Computed values

Pd₂Fe₂Sc₃Zr (I4mm, #107)
functional: PBEsol+DMFT
electronic heat capacity coefficient γ: 14.352 mJ/(mol K²)

Sn₇Mn₄Tm₄ (I4/mmm, #139)
functional: r²SCAN
energy above hull: 0.0 meV/atom
states at Fermi level: 0.31 per eV per atom
unenhanced Sommerfeld coefficient: 10.9 mJ/(mol K²)
density: 8.63 g/cm³
net moment without 4f moments: 0.00 μB per formula unit

Ag₅Cu₃ (P4mm, #99)
functional: r²SCAN
energy above hull: 71 meV/atom
cohesive energy: 3.18 eV/atom
states at Fermi level: 0.27 per eV per atom
unenhanced Sommerfeld coefficient: 5.12 mJ/(mol K²)
density: 10.03 g/cm³

ZrCu₂TeSeS (C2/m, #12)
functional: r²SCAN
isochoric heat capacity (50 K): 50.4 J/(mol K)
isochoric heat capacity (100 K): 99.0 J/(mol K)
isochoric heat capacity (200 K): 132.0 J/(mol K)
isochoric heat capacity (298 K): 141.0 J/(mol K)
isochoric heat capacity (600 K): 147.6 J/(mol K)
isochoric heat capacity (1000 K): 148.8 J/(mol K)

Nb₂B₃ (Imm2, #44), in the unit cell of W₂B₃
functional: PBEsol+DMFT
electronic heat capacity coefficient γ: 5.950 mJ/(mol K²)

Sr3Pd2Sn9 (Immm)
functional: r²SCAN
energy above hull: 124 meV/atom
cohesive energy: 3.49 eV/atom
states at Fermi level: 0.42 per eV per atom
unenhanced Sommerfeld coefficient: 14.0 mJ/(mol K²)
density: 6.75 g/cm³
formation energy with spin-orbit coupling: -0.425 eV/atom

PtSrAs (P6₃/mmc, #194)
functional: r²SCAN
vibrational entropy (50 K): 23.1 J/(mol K)
vibrational entropy (100 K): 57.0 J/(mol K)
vibrational entropy (200 K): 102.3 J/(mol K)
vibrational entropy (298 K): 130.8 J/(mol K)
vibrational entropy (600 K): 182.4 J/(mol K)
vibrational entropy (1000 K): 220.5 J/(mol K)

Cu₄PtRuMg₂ (I4/mmm, #139)
functional: PBEsol+DMFT
electronic heat capacity coefficient γ: 17.000 mJ/(mol K²)

In2Zr3Te6 (C2/m)
functional: r²SCAN+rVV10
energy above hull: 54 meV/atom
cohesive energy: 4.29 eV/atom
states at Fermi level: 0.45 per eV per atom
unenhanced Sommerfeld coefficient: 11.7 mJ/(mol K²)
density: 6.23 g/cm³
formation energy with spin-orbit coupling: -0.804 eV/atom

GaTi₃Mg₂O₈ (R3̄m, #166), in the unit cell of Mg₂Al₃GaO₈
functional: PBEsol+DMFT
electronic heat capacity coefficient γ: 26.24 mJ/(mol K²)

Ni₃La₂Ge (R3̄m, #166)
functional: PBEsol+DMFT
electronic heat capacity coefficient γ: 13.980 mJ/(mol K²)

AuNi₃Zr₈ (C222, #21)
functional: r²SCAN
energy above hull: 28 meV/atom
cohesive energy: 5.57 eV/atom
states at Fermi level: 0.92 per eV per atom
unenhanced Sommerfeld coefficient: 26.0 mJ/(mol K²)
density: 8.01 g/cm³
formation energy with spin-orbit coupling: -0.339 eV/atom

CaAg6Al6 (Immm)
functional: r²SCAN
energy above hull: 12 meV/atom
cohesive energy: 3.30 eV/atom
states at Fermi level: 0.23 per eV per atom
unenhanced Sommerfeld coefficient: 7.0 mJ/(mol K²)
density: 6.18 g/cm³

amorphous 57.1SnO₂–25.7Ga₂O₃–17.1Al₂O₃ (mol%)
functional: r²SCAN+rVV10
remark: a learned potential made the glass
vibrational entropy at 300 K: 2.14 k_B per atom
zero-point energy: 74.7 meV/atom

Cu₂PdY₃ (P4/mmm, #123)
functional: r²SCAN
energy above hull: 34 meV/atom
cohesive energy: 4.48 eV/atom
states at Fermi level: 0.68 per eV per atom
unenhanced Sommerfeld coefficient: 9.66 mJ/(mol K²)
density: 6.60 g/cm³

BeZn₃Te₄ (I4̄2m, #121)
functional: r²SCAN+rVV10
isochoric heat capacity (50 K): 73.6 J/(mol K)
isochoric heat capacity (100 K): 132.8 J/(mol K)
isochoric heat capacity (200 K): 172.8 J/(mol K)
isochoric heat capacity (298 K): 185.6 J/(mol K)
isochoric heat capacity (600 K): 196.0 J/(mol K)
isochoric heat capacity (1000 K): 198.4 J/(mol K)

ZnNi₈ (I4/mmm, #139), -2% uniaxial strain parallel to [110]
functional: PBEsol+DMFT
electronic heat capacity coefficient γ: 107.82 mJ/(mol K²)

Nb2Tl (I4/mmm)
functional: PBEsol+DMFT
electronic heat capacity coefficient γ: 5.835 mJ/(mol K²)

InCaSb (I4/mmm, #139)
functional: r²SCAN+rVV10
energy above hull: 112 meV/atom
cohesive energy: 3.23 eV/atom
states at Fermi level: 0.63 per eV per atom
unenhanced Sommerfeld coefficient: 4.44 mJ/(mol K²)
density: 5.40 g/cm³
formation energy with spin-orbit coupling: -0.680 eV/atom

Ag₄CsCl₇ (Immm, #71)
functional: r²SCAN+rVV10
vibrational entropy (50 K): 100 J/(mol K)
vibrational entropy (100 K): 232 J/(mol K)
vibrational entropy (200 K): 410 J/(mol K)
vibrational entropy (298 K): 523 J/(mol K)
vibrational entropy (600 K): 730 J/(mol K)
vibrational entropy (1000 K): 881 J/(mol K)

Ru₃FeSc₄ (I4/mmm, #139)
functional: r²SCAN
energy above hull: 61 meV/atom
cohesive energy: 5.39 eV/atom
states at Fermi level: 0.49 per eV per atom
unenhanced Sommerfeld coefficient: 9.20 mJ/(mol K²)
density: 6.77 g/cm³

ordered In₀.₅Ga₀.₅Se (R3m, #160)
functional: GGA-PBEsol
lowest optical phonon at the zone centre (negative if imaginary): 70.77 cm⁻¹
heat capacity at constant pressure at 300 K: 51.02 J/(mol K)
entropy at 298.15 K: 87.90 J/(mol K)

ThCr2Si2-type Ir₂TbSi₂
functional: r²SCAN
remark: 4f levels left out
energy above hull: 0.0 meV/atom
states at Fermi level: 0.36 per eV per atom
unenhanced Sommerfeld coefficient: 4.30 mJ/(mol K²)
density: 12.13 g/cm³
formation energy with spin-orbit coupling: -1.168 eV/atom

Al₂CuTa (P4/mmm, #123)
functional: r²SCAN
lowest optical phonon at the zone centre (negative if imaginary): 130.9 cm⁻¹
mean linear thermal expansion coefficient at 300 K: 9.086 10⁻⁶/K
mean Grüneisen parameter at 300 K: 1.663
heat capacity at constant pressure at 300 K: 91.68 J/(mol K)
entropy at 298.15 K: 110.28 J/(mol K)

SrLaPt2P2 (P63/mmc)
functional: r²SCAN
energy above hull: 0.0 meV/atom
cohesive energy: 5.39 eV/atom
states at Fermi level: 0.21 per eV per atom
unenhanced Sommerfeld coefficient: 3.00 mJ/(mol K²)
density: 8.69 g/cm³
formation energy with spin-orbit coupling: -1.398 eV/atom

MnCrP (P6̄2m, #189)
functional: r²SCAN
energy above hull: 0.0 meV/atom
cohesive energy: 3.85 eV/atom
states at Fermi level: 0.61 per eV per atom
unenhanced Sommerfeld coefficient: 4.32 mJ/(mol K²)
density: 5.83 g/cm³

Ti₄YCa₃O₁₂ (Pm, #6)
functional: r²SCAN+U
energy above hull: 0.0 meV/atom
states at Fermi level: 0.16 per eV per atom
unenhanced Sommerfeld coefficient: 7.4 mJ/(mol K²)
density: 4.38 g/cm³

rocksalt zirconium mononitride (ZrN)
functional: r²SCAN, quasi-harmonic to first order, at constant pressure, with the electrons' part, if any
heat capacity at constant pressure at 300 K by r2SCAN: 40.8 J/(mol K)
lab value: heat capacity = 39.6 J/(mol K) (rock salt)

Rh₂Co₅ (C2/c, #15)
functional: r²SCAN
energy above hull: 35 meV/atom
cohesive energy: 4.91 eV/atom
states at Fermi level: 0.81 per eV per atom
unenhanced Sommerfeld coefficient: 13.30 mJ/(mol K²)
density: 10.06 g/cm³

Ni₂MgYGe₂ (P3̄m1, #164)
functional: r²SCAN
energy above hull: 10 meV/atom
cohesive energy: 4.43 eV/atom
states at Fermi level: 0.49 per eV per atom
unenhanced Sommerfeld coefficient: 6.90 mJ/(mol K²)
density: 6.38 g/cm³

Ag4PuF10 (I4/m)
functional: r²SCAN
energy above hull: 21 meV/atom
cohesive energy: 3.70 eV/atom
states at Fermi level: 0.49 per eV per atom
unenhanced Sommerfeld coefficient: 17.2 mJ/(mol K²)
density: 6.81 g/cm³
formation energy with spin-orbit coupling: -2.137 eV/atom

amorphous 57.5Ta₂O₅–42.5SiO₂ (mol%)
functional: r²SCAN+rVV10
remark: a learned potential made the glass
vibrational entropy at 300 K: 2.30 k_B per atom
zero-point energy: 79.6 meV/atom